Calculated properties

tetragonal phosphorus pentafluoride [I4/m] by r2SCAN+D3(BJ) => unit cell volume (Z = 2) 139.3 Å³, volume per atom 11.61 Å³
YSi3 [Cmcm] by r2SCAN+SOC => unit cell volume (16 atoms) 304.7 Å³
tetragonal Al2CuLiSe4 [I-42m] by PBEsol+D3 => unit cell volume 344.8 Å³, number of formula units Z 2
monoclinic Ba2K2SCl4 [Cm] by r²SCAN => unit cell volume 4553 Å³, number of formula units Z 16
Cd4Se3Te [Pm] by r²SCAN => unit cell volume 243.1 Å³, number of formula units Z 1
rhombohedral Zn2Hg3S5 [R3m] by r²SCAN => unit cell volume (hexagonal axes, 30 atoms) 700.8 Å³, volume per atom 23.36 Å³
orthorhombic CaSrCl4 [Cmmm] by LDA => unit cell volume (12 atoms) 344.7 Å³
hexagonal WTi5 [P6/mmm] by EAM (force field) => unit cell volume (Z = 1) 106.9 Å³
tetragonal AlCuIr2 [P4/mmm] by MS-PBEl => unit cell volume 52.00 Å³, number of atoms in the cell 4
trigonal AlIn2PSb2 [P3m1] by PBE+D4 => unit cell volume 179.2 Å³, number of formula units Z 1, volume per atom 29.86 Å³
tetragonal CuRh2Sc [P4/mmm] by BEEF-vdW => unit cell volume 59.93 Å³, number of atoms in the cell 4
tetragonal SrSiAs2 [I-42d] by r²SCAN => unit cell volume 407.4 Å³, number of atoms in the cell 16, volume per atom 25.46 Å³